First-principles data

When Cu$_3$Al in Pnma is calculated with DFT-r2SCAN, the ε″ (interband, 0.5 eV) is 108, the ε″ (interband, 0.75 eV) is 40, the ε″ (interband, 1 eV) is 21, the ε″ (interband, 1.25 eV) is 18, the ε″ (interband, 1.5 eV) is 14 and the ε″ (interband, 2 eV) is 6.6.
We ran r2SCAN+rVV10 with HSE06 band edges on a Sb-site vacancy ($\mathrm{V_{Sb}}$) in chalcopyrite Ga$_2$SbAs and found that its E(+1/-1) - E$_{VBM}$ is 0.42 eV, its E$_{CBM}$ - E(+1/-1) is 0.65 eV, its E(-1/-2) - E$_{VBM}$ is 0.46 eV, its E$_{CBM}$ - E(-1/-2) is 0.61 eV, its E(-2/-3) - E$_{VBM}$ is 0.48 eV and its E$_{CBM}$ - E(-2/-3) is 0.59 eV.
We ran DFT-r2SCAN on MnNi$_4$Ga in C2/m and found that its enthalpy of formation is -0.21 eV/atom.
When the cubic Fe (110)/tetragonal SrMoO$_4$ (112) interface is calculated with r2SCAN+rVV10, the d$_{min}$ (film–substrate) is 1.94 Å and the interfacial dipole energy is 0.95 eV.
We ran the study of adsorption in BEEF-vdW (on RPBE's structures) on Zr$_2$AlN(10$\bar{1}$0) surface in P6$_3$/mmc and found that its standard deviation σ$_{BEEF}$ of the binding energy of adsorbed CO is 0.21 eV.
When La$_2$RhPtP$_2$(11$\bar{2}$0) surface in P$\bar{6}$m2 (8.3-Å-thick slab) is calculated with DFT-r2SCAN, the vacuum work function is 3.63 eV.
When Na$_2$CeCuCl$_8$ in P$\bar{1}$ is calculated with r2SCAN+U+rVV10, the energy above the hull (EAH) is 54 meV per atom and the density ρ is 2.93 g/cm3.
We ran r2SCAN+rVV10 shifted to the HSE06 gap on PbY$_2$I$_2$ in R$\bar{3}$m and found that its calculated absorption onset relative to the band gap is 0.59 eV, its direct-transition absorption onset at α = 10 × 10⁴ cm⁻¹ is 0.99 eV, its optical absorption coefficient for vertical transitions at a wavelength of 589 nm is 19 per μm and its limiting efficiency of a 0.5-micrometre-thick solar cell based on the direct absorption spectrum is 6.5 %.
When TlAgV$_2$O$_6$ in C2/c is calculated with DFT-r2SCAN, the 3d orbital population per V atom (occupied states) is 2.9, the centroid of the occupied V 3d PDOS (E$_{VBM}$ = 0) is -3.96 eV, the 2p orbital population per O atom (occupied states) is 4.8 and the centroid of the occupied O 2p PDOS (E$_{VBM}$ = 0) is -3.15 eV.
When Mg$_3$V$_2$O$_8$ in R$\bar{3}$m is calculated with DFT-r2SCAN, the volume per atom is 10.9 A^3/atom.
We ran DFT-r2SCAN on LaMnRu in Imma and found that its ε″ (interband, 3 eV) is 19 and its ε″ (interband, 5 eV) is 8.9.
We ran a photodiode's simulation (drift-diffusion, with HSE06's gap and AMSET on r2SCAN's bands) on Ba$_2$MgO$_3$ in C2/c and found that its bandwidth (BW) as a photodiode is 1.41 GHz, its efficiency-bandwidth product is 1.41 GHz, its saturation current density J$_{sat}$ is 331.4 A/cm² and its QE at 213 nm is 100 %.
We ran r2SCAN+rVV10 on C$_{14}$H$_{10}$Cl$_4$Fe$_2$N$_8$ in P2$_1$/c and found that its avg. spin mag. moment per Fe (own + induced) is 4 μ_B.
We ran DFT-r2SCAN on Mg$_2$Ni$_3$Pt(10$\bar{1}$0) surface in P6$_3$/mmc and found that its surface energy per unit area is 1.76 J/m^2.
When Hg2Zn3S4Se in I-4m2 is calculated with DFT-PBEsol, the hole effective mass (harmonic mean over directions) is 0.177 m_e, the G$_H$ is 24.33 GPa, the VRH Young's modulus is 65.22 GPa, the c$_{11}$ is 106.8 GPa and the c$_{12}$ is 37.25 GPa.
When ZnCrSiO5 in P-1 is calculated with r2SCAN+U, the electric field gradient V$_{zz}$ at Zn is -5.49 ×10²¹ V/m², the η of the EFG at Zn is 0.82, the absolute value of the nuclear quadrupole coupling constant of zinc is 16.2 MHz, the highest NQR transition frequency for Zn is 4.42 MHz, the electric field gradient V$_{zz}$ at Si is 1.72 ×10²¹ V/m² and the η of the EFG at Si is 0.50.
When Ba$_2$IrCu in R3m (at 1 GPa) is calculated with DFT-r2SCAN, the lowest ω$_{opt}$(Γ) (< 0 if imaginary) is 56.96 cm^-1.
We ran the study of a defect (r2SCAN, along one configuration coordinate) on a Cr-for-Mo substitution ($\mathrm{Cr_{Mo}}$) in Zn$_2$Mo$_3$O$_8$ in P6$_3$mc and found that its defect emission linewidth (FWHM) at T = 300 K is 0.52 eV and its defect Huang-Rhys factor S is 9.3.
When a Ru (0001) coating on CdF$_2$ (110) is calculated with r2SCAN+rVV10 (remark: this method failed a lab check: a work of adhesion's change between two substrates), the ideal work of separation (W$_{sep}$) is 1.34 J/m^2, the W$_{ad}$ (capped at 2γ_metal) is 1.34 J/m^2 and the Young's contact angle is 126 degrees.
We ran rVV10 on IrO$_2$ in P4$_2$/mnm and found that its site-resolved spin magnetic moment of Ir is 0.00 μ_B.
When Rb2CeErSe4 in P2/m is calculated with r2SCAN+rVV10, the nearest-neighbour Er–Se distance is 2.86 Å, the nearest-neighbour Ce–Se distance is 2.97 Å and the nearest-neighbour Rb–Se distance is 3.38 Å.
When hole carriers in Zn$_2$SeS in P3m1 is calculated with r2SCAN+SOC, the Seebeck coefficient α for a doping density of 1e+18/cm³ at 900 K is 656 μV K⁻¹, the Seebeck coefficient α for a doping density of 1e+19/cm³ at 900 K is 459 μV K⁻¹, the Seebeck coefficient α for a doping density of 1e+20/cm³ at 900 K is 272 μV K⁻¹ and the Seebeck coefficient α for a doping density of 1e+21/cm³ at 900 K is 123 μV K⁻¹.
When P-4m2 HgCdTe2(100) [zincblende (110)] on P21/c Pb2O3(100) is calculated with r2SCAN+rVV10 with HSE06 band edges, the hole barrier from HgCdTe$_2$ into Pb$_2$O$_3$ is 1.79 eV and the electron barrier from Pb$_2$O$_3$ into HgCdTe$_2$ is 0.24 eV.
When MgNb2RuSe6 in Pmn21 is calculated with r2SCAN+rVV10, the total magnetic moment per atom is 0.00 Bohr magnetons per atom.